orthorhombic BiSbSeS2 (space group Pnma) by HSE06+D3 -> unit cell volume 488.0 Å³, number of formula units Z 4
full-Heusler Ni2HfSn (space group Fm-3m) by vdW-DF-cx -> conventional cell volume 239.2 Å³, number of formula units Z 4
tetragonal In4AlSb5 (space group I-4) by DFT-PBEsol -> unit-cell volume 668.4 Å³, number of formula units Z 2
tetragonal ScNb2O (space group P4/nmm) by DFT-r2SCAN -> volume of the conventional unit cell 118.4 Å³, number of atoms in the cell 8
ScTa4C4 (space group I4/m) by DFT-r2SCAN -> cell volume V (18 atoms) 225.5 Å³
triclinic Sr2SeS5 (space group P1) by DFT-r2SCAN -> volume of the unit cell 205.4 Å³, number of formula units Z 1
WC-type TaC (space group P-6m2) by DFT-PBE -> cell volume V 23.23 Å³, number of formula units Z 1
Sr3SnBi3 (space group Pnma) by r2SCAN+rVV10 -> unit-cell volume (28 atoms) 1031 Å³
tetragonal WCr2PtC (space group P4/mmm) by DFT-PBEsol -> volume of the unit cell 60.37 Å³, number of formula units Z 1
trigonal TlAg13In7Ga7O28 (space group P3) by HSEsol -> volume of the conventional unit cell 734.2 Å³, number of formula units Z 1
cubic CoPtAl2 (space group Fm-3m) by optB88-vdW -> unit-cell volume 212.5 Å³, number of formula units Z 4
trigonal Ni7Al2O10 (space group P-3m1) by r2SCAN+U -> cell volume 182.6 Å³, number of atoms in the cell 19, volume per atom 9.610 Å³
C2H9N4O5P (space group P-1) by r2SCAN+rVV10 -> cell volume V 385.1 Å³, number of atoms in the cell 42
orthorhombic AgCd2GaS4 (space group Pmn21) by AM05 -> cell volume V 368.5 Å³, number of atoms in the cell 16
orthorhombic InN (space group Cmc21) by DFT-PBEsol -> cell volume 124.0 Å³, number of formula units Z 4
monoclinic Ca2ScOsO6 (space group P21/c) by DFT-PBEsol (remark: not the ground state) -> unit cell volume 235.5 Å³, number of formula units Z 2
Ta2W3Mo (space group Cmm2) by PET-OMat-S (machine-learned potential) -> conventional cell volume 200.7 Å³, number of formula units Z 2
tetragonal SrCdZn (space group P4/nmm) by PET-OMat-S (machine-learned potential) (remark: doubtful: it relaxed to a cell whose proportions differ from the given one's by over 8%) -> unit cell volume 167.7 Å³, number of atoms in the cell 6, volume per atom 27.95 Å³
HfZrLi2 (space group P4mm) by rev-vdW-DF2 -> conventional cell volume (4 atoms) 86.12 Å³
rhombohedral Bi4Se3 (space group R-3m) by HSE06+D3 -> cell volume V (hexagonal axes) 602.7 Å³, number of formula units Z 3
cubic RhHg4 (space group Im-3m) by r2SCAN+rVV10 -> conventional cell volume 239.9 Å³, number of atoms in the cell 10
Cu3O (space group P-31m) by DFT-HSE06 -> volume of the unit cell (8 atoms) 88.20 Å³, volume per atom 11.03 Å³
monoclinic Hf6C5 (space group C2/m) by PET-OMAD-S (machine-learned potential) -> volume of the unit cell (Z = 2) 295.5 Å³, volume per atom 13.43 Å³
orthorhombic TbAg3Cd3 (space group Fmm2) by DFT-r2SCAN -> volume of the unit cell (28 atoms) 572.9 Å³
orthorhombic Rh2Co4Ni (space group Imm2) by DFT-PBE -> conventional cell volume 167.7 Å³, number of atoms in the cell 14
tetragonal Sr6AgIn (space group I4/mmm) by DFT-PBEsol -> conventional cell volume (16 atoms) 656.5 Å³
monoclinic TaMo3 (space group C2/m) by EAM (force field) -> unit-cell volume 257.7 Å³, number of atoms in the cell 16
tetragonal Hf5Mn4Ag (space group P4/mmm) by DFT-r2SCAN -> volume of the unit cell 173.9 Å³, number of atoms in the cell 10
trigonal YAgTe2 (space group P-3m1) by DFT-PBEsol -> unit cell volume 109.1 Å³, number of atoms in the cell 4
orthorhombic Zn2GeO4 (space group Cmmm) by DFT-HSE06 -> unit cell volume (14 atoms) 145.9 Å³, volume per atom 10.42 Å³
tetragonal CaCuBi (space group P4/nmm) by DFT (LDA) -> unit cell volume 137.0 Å³, number of atoms in the cell 6
trigonal SrHg2P2 (space group P-3m1) by r2SCAN+rVV10 -> volume of the conventional unit cell 119.1 Å³, number of atoms in the cell 5, volume per atom 23.83 Å³